Computed values

Compound  Symmetry  Functional  Remark  Result
MgCd2O3  P-3m1  PET-OMAD-S (machine-learned potential)  -  entropy at 298.15 K 145.44 J/(mol K)
Ge-Pb-O glass (cation ratio Ge:Pb = 50:50)  -  r²SCAN+rVV10  a learned potential made the glass  vibrational entropy at 300 K 3.16 k_B per atom; zero-point energy 61.7 meV/atom
ZnMgSeS  P3m1  r2SCAN  -  vibrational entropy (50 K) 13.6 J/(mol K); vibrational entropy (100 K) 40.4 J/(mol K); vibrational entropy (200 K) 88.8 J/(mol K); vibrational entropy (298 K) 123.6 J/(mol K); vibrational entropy (600 K) 189.6 J/(mol K); vibrational entropy (1000 K) 240.0 J/(mol K)
FeGa₂P₃O₁₂  C2  r²SCAN+U  -  vibrational entropy (50 K) 34 J/(mol K); vibrational entropy (100 K) 95 J/(mol K); vibrational entropy (200 K) 216 J/(mol K); vibrational entropy (298 K) 317 J/(mol K); vibrational entropy (600 K) 556 J/(mol K); vibrational entropy (1000 K) 763 J/(mol K)
CoCuBa₂N₂  P2₁/c  PET-OMat, harmonic, at constant volume, on a structure that the potential relaxed and DFT didn't  -  harmonic heat capacity at 298 K by a learned potential 129.6 J/(mol K)
RhNiY₂O₆  P2₁/c  r²SCAN+U  -  energy above hull 16 meV/atom; states at Fermi level 0.14 per eV per atom; unenhanced Sommerfeld coefficient 3.4 mJ/(mol K²); density 6.43 g/cm³
CaMn2O4-type Mn₂MgO₄  -  harmonic phonons (r²SCAN+U, with PBEsol+U's Born charges)  -  ratio of the lowest phonon gap's upper edge to its lower (1 if there is no gap) by r2SCAN+U 1; zero-point energy by r2SCAN+U 67.7 meV per atom; vibrational entropy at 298 K by r2SCAN+U 122.5 J/(mol K); harmonic heat capacity at 298 K by r2SCAN+U 133.0 J/(mol K)
Cu3Ti-type SnCu₃  -  r2SCAN  -  electrons part of heat capacity 0.8 J/(mol K)